First-principles data

Co₂Fe₀.₂₅Hf₀.₇₅Al (Fm-3m, No. 225), random substitutional alloy
functional: r2SCAN
mean first-shell distance R for Co–Fe pairs: 2.49 Å
mean first-shell distance R for Co–Hf pairs: 2.59 Å

(110)-oriented wurtz-stannite copper zinc silicon sulfide surface, outermost layer ZnS, subsurface CuS, from the bulk band edges
functional: r2SCAN
surface ionization potential: 4.99 eV

Cu4 La1 Si4 Sr1 (Cmmm, No. 65)
functional: PBEsol
polycrystalline transverse sound velocity: 3.350 km s⁻¹
Debye temperature from elastic wave velocities: 432.6 K

Ca1 Co1 Ge2 Ru1 (I-4m2, No. 119)
functional: vdW-DF
remark: doubtful: it includes the strain energy of another functional's geometry
E_form: -0.39 eV/atom

As1 Ga1 In2 P2 (I-4m2, No. 119), +1.5% biaxial strain in the (001) plane
functional: PET-MAD-S 1.6+D3(BJ) (machine-learned potential)
average volume per atom: 24.6 Å³ per atom

Ca3Ni (Cmcm)
functional: r2SCAN+rVV10
average Bader charge of Ca: 0.98 e
average Bader charge of Ni: -2.95 e

Ba2AlTeO6 (R-3m)
functional: r2SCAN
formation energy relative to the convex hull: 102 meV per atom
cohesive energy: 5.20 eV/atom
volumetric mass density: 6.13 g cm⁻³
formation energy with SOC: -2.498 eV/atom

In5 S6 Tl1 (P2₁/m, No. 11)
functional: HSE06
optical dielectric constant: 7.27
refractive index (RI): 2.70
birefringence: 0.085
sub-bandgap reflectance: 0.211
αel: 48.5 Å³ per formula unit

Al2 In1 P3 (Cc, No. 9), Co_In, in the growth that favours it most
functional: r2SCAN with HSE06 band edges
formation energy ΔEf with the Fermi level at the center of the bandgap: 1.70 eV

In1 S5 Sr2 Ti1 (Cmc2₁, No. 36)
functional: r2SCAN
CBM effective mass: 27.00 m0

Cd1 Cl6 Cs1 Tl1 (P312, No. 149)
functional: PBEsol
lowest zone-centre optic mode frequency (negative when imaginary): 41.23 cm⁻¹

LiAg2TaSe4 (I-4), -3% uniaxial strain along [100]
functional: GLLB-SC
remark: doubtful
CBM effective mass: 0.69 m0

Bi1 Mg1 Pd2 (P4/mmm, No. 123)
functional: r2SCAN
DOS at EF with SOC: 0.40 per eV per atom

C₃H₅AuClN (P2₁/m, No. 11), at 0.5 GPa
functional: r2SCAN+D3(BJ)
remark: without LO-TO splitting
ω_max(Γ): 3147 cm⁻¹

Ge1 O6 Ta1 Y1 (P-31c, No. 163)
functional: HSE06+BSE
ground-state direct-exciton binding energy: 0.632 eV
refractive index at λ = 589 nm from the Bethe–Salpeter equation: 2.134

As2 Ce1 Dy1 O2 Zn2 (P4mm, No. 99)
functional: r2SCAN
E_form: -2.03 eV/atom

ordered ZrSe₀.₅S₁.₅ (Pmn2₁, No. 31), valence-band holes
functional: HSE06 + spin-orbit coupling
thermoelectric power (TEP) at 600 K with doping of 1e+18 per cubic centimetre: 617 μV/K
thermoelectric power (TEP) at 600 K with doping of 1e+19 per cubic centimetre: 421 μV/K
thermoelectric power (TEP) at 600 K with doping of 1e+20 per cubic centimetre: 238 μV/K
thermoelectric power (TEP) at 600 K with doping of 1e+21 per cubic centimetre: 86 μV/K

In5 Sc6 Sn1 (Immm, No. 71)
functional: r2SCAN
D(EF): 0.56 per eV per atom

(111)-oriented Ba3 Cu2 In1 O5 Sc1 Te2 surface (Cmmm, No. 65)
functional: r2SCAN
E_surf: 0.70 J/m2

Ge1 In2 O6 Zn1 (R3, No. 146), -2.4% uniaxial strain along [0001], other dimensions held
functional: GW (G0W0 from r2SCAN)
calculated E_gap: 3.46 eV

Ca2 Pd1 Pt1 Zn1 (Imm2, No. 44)
functional: r2SCAN
maximum ρλ over the transport axes: 19.2 ×10⁻¹⁶ Ω m²

Br5 Cl1 Cs2 Ta1 (I4mm, No. 107)
functional: HSE06
DOS near EF (about ±0.4 eV): 0.425 states/eV per atom

Cu3 P2 Y1 (C2/m, No. 12)
functional: r2SCAN
L* (CIELAB colour): 73
a*: 2
CIELAB b*: 3
CIE 1976 a,b chroma: 3

potassium manganese fluoride (I4/mcm, No. 140), Fe_Mn, 1 in 8
functional: PBEsol+DMFT
maximum long-time d-shell magnetic moment in the paramagnetic phase: 4.910 Bohr magnetons
largest unscreened (instantaneous) d-shell local moment: 4.918 Bohr magnetons